Compound & Space group & Method & Result \\
\hline
MoGe (molybdenum germanide) & P2$_{1}$3, No. 198 & r2SCAN & cell volume 122.8 Å³; number of formula units Z 4 \\
MgIn2SnP4 & I-42m & r2SCAN+rVV10 & conventional cell volume (16 atoms) 402.1 Å³ \\
intermetallic Ni$_{4}$In & Imma, No. 74 & MACE-MPA-0 (machine-learned potential) & conventional cell volume (Z = 4) 254.2 Å³; volume per atom 12.71 Å³ \\
intermetallic LaAuAl & P$\bar{6}$2m, No. 189 & r2SCAN & cell volume (9 atoms) 210.5 Å³ \\
KFeGe2SiO8 & P-1 & r2SCAN+U & cell volume V (26 atoms) 404.0 Å³ \\
AlInSi$_{2}$O$_{7}$ & C2, No. 5 & r2SCAN-L & unit cell volume 235.3 Å³; number of atoms in the cell 22; volume per atom 10.69 Å³ \\
ZrSnH$_{3}$ (zirconium tin hydride) & Cmcm, No. 63 & PET-MAD-S 1.6 (machine-learned potential) & unit cell volume 240.7 Å³; number of atoms in the cell 20; volume per atom 12.03 Å³ \\
LuHS$_{2}$ & P2$_{1}$/m, No. 11 & r2SCAN & cell volume 144.3 Å³; number of formula units Z 2 \\
intermetallic LaFe & R$\bar{3}$m, No. 166 & PBEsol & conventional cell volume (hexagonal axes) 286.1 Å³; number of atoms in the cell 12 \\
Mn2Mo & I4/mmm & PET-OMat-S (machine-learned potential) & cell volume V 77.68 Å³; number of atoms in the cell 6 \\
CaLaPd$_{4}$As$_{4}$ (calcium lanthanum palladium arsenide) & C2/m, No. 12 & PBEsol & unit cell volume (Z = 2) 376.5 Å³ \\
LaAlB$_{2}$O$_{6}$ & R$\bar{3}$, No. 148 & TM & conventional cell volume (hexagonal axes) 315.2 Å³; number of atoms in the cell 30 \\
Cs$_{2}$Cd$_{2}$SnTe$_{4}$ (cesium cadmium tin telluride) & C2/m, No. 12 & LDA & unit cell volume (Z = 2) 644.6 Å³ \\
MgPbSe$_{2}$ (magnesium lead selenide) & P4/mmm, No. 123 & LDA & volume of the unit cell (4 atoms) 96.95 Å³; volume per atom 24.24 Å³ \\
marokite (CaMn$_{2}$O$_{4}$) & - & LAK & cell volume V (Z = 4) 314.4 Å³ \\
NbZr$_{5}$N$_{6}$ (niobium zirconium nitride) & P4/mmm, No. 123 & LDA & unit cell volume (12 atoms) 137.3 Å³ \\